Computed values

| Crystal | Symmetry | Theory | Remark | Result |
|---|---|---|---|---|
| Cs2ClBr | P4/mmm | PBEsol+D3(BJ) | - | cell volume 135.8 Å³; number of atoms in the cell 4 |
| MgAl2Si2 | P-3m1 | PET-MAD-S 1.6 (machine-learned potential) | - | cell volume 95.48 Å³; number of atoms in the cell 5; volume per atom 19.10 Å³ |
| Mo2ZnC | R-3m | r2SCAN meta-GGA | - | cell volume (hexagonal axes) 159.5 Å³; number of atoms in the cell 12 |
| NICl | C2/m | r²SCAN+rVV10 | - | cell volume (Z = 4) 363.2 Å³ |
| HfPdGe | F-43m | rSCAN | - | cell volume (Z = 4) 226.5 Å³ |
| AcB4 | P4/mbm | r2SCAN meta-GGA | - | cell volume 240.6 Å³; number of atoms in the cell 20; volume per atom 12.03 Å³ |
| HfNi4Cd | F-43m | DFT-LDA | - | cell volume 301.6 Å³; number of formula units Z 4; volume per atom 12.57 Å³ |
| BaSb2Se4 | P2_1/c | r²SCAN+rVV10 | - | cell volume 1655 Å³; number of formula units Z 8 |
| ordered Ge0.75Si0.25 | P3m1 | GFN1-xTB (tight binding) | - | cell volume 94.91 Å³; number of atoms in the cell 4; volume per atom 23.73 Å³ |
| Au2Cu2SnIn | I4mm | DFT (PBEsol) | - | cell volume (12 atoms) 210.3 Å³ |
| NbRhP | Pnma | r²SCAN+rVV10 | - | cell volume 169.0 Å³; number of formula units Z 4 |
| Mg2PbSe2Te | Cmc21 | DFT-LDA | - | cell volume (Z = 4) 738.5 Å³; volume per atom 30.77 Å³ |
| ZnSnBiSb | Cc | AM05 | - | cell volume 539.0 Å³; number of formula units Z 4 |
| LiRu8N | P3m1 | r2SCAN meta-GGA | - | cell volume (Z = 1) 126.9 Å³ |
| Sr3O2(SO4) | Ccce | r²SCAN+rVV10 | - | cell volume 588.8 Å³; number of atoms in the cell 40 |
| NiAs-type iron monoantimonide | - | r2SCAN meta-GGA | - | cell volume 73.84 Å³; number of atoms in the cell 4; volume per atom 18.46 Å³ |
| ordered Cd0.25Mg0.75O | P-4m2 | r²SCAN+rVV10 | - | cell volume 102.1 Å³; number of atoms in the cell 8 |
| Co2HfSi2 | I4/mmm | DFT (PBE) | - | cell volume (Z = 2) 134.7 Å³ |
| TiSn3S4Se4 | Pm | rev-vdW-DF2 | - | cell volume 289.2 Å³; number of atoms in the cell 12 |
| Na2ZnHfO4 | C2/m | SevenNet-l3i5 (machine-learned potential) | - | cell volume 190.9 Å³; number of formula units Z 2 |
| Ba2SbAsO6 | Fm-3m | DFT (PBEsol) | - | cell volume 555.2 Å³; number of formula units Z 4; volume per atom 13.88 Å³ |
| Ba3Be3AsP2H3 | R3 | SCAN+rVV10 | - | cell volume (hexagonal axes) 631.8 Å³; number of atoms in the cell 36; volume per atom 17.55 Å³ |
| ZrCoRh2 | P4/mmm | DFT (PBEsol) | - | cell volume (4 atoms) 56.60 Å³ |
| Bi3Se4 | R-3m | r²SCAN+rVV10 | - | cell volume (hexagonal axes, Z = 3) 611.9 Å³ |
| YbMg5Pd | Cmcm | r2SCAN meta-GGA | - | cell volume (Z = 4) 623.3 Å³; volume per atom 22.26 Å³ |
| MoAu3 | Pmmn | SevenNet-0 (machine-learned potential) | doubtful: it relaxed to a cell whose proportions differ from the given one's by over 8% | cell volume (8 atoms) 142.9 Å³ |
| Pb3Se2I2 | C2/m | DFT (PBEsol) | - | cell volume (14 atoms) 495.3 Å³ |
| AgCdGaTe3 | I-42d | r²SCAN+rVV10 | - | cell volume 1516 Å³; number of atoms in the cell 48 |
| PS2 | P-3m1 | HSE06+D3(BJ) | - | cell volume 49.85 Å³; number of atoms in the cell 3 |
| ordered Ge0.5Si2.5N4 | I-4 | DFT (PBEsol) | - | cell volume (28 atoms) 276.6 Å³; volume per atom 9.879 Å³ |
| FeNi3B4 | Pm | PET-OMat-S (machine-learned potential) | - | cell volume 63.91 Å³; number of atoms in the cell 8 |
| Tl3SnCl7 | Cm | r²SCAN+rVV10 | - | cell volume (22 atoms) 688.8 Å³; volume per atom 31.31 Å³ |